DFT results

crystal & symmetry & case & theory & work function φ [eV] \\
\hline
Co$_7$Fe$_3$(110) & P4/mmm, tetragonal & - & r²SCAN & 4.89 \\
BiNiIn(110) & F-43m, cubic & 6.7 Å film & LDA & 4.42 \\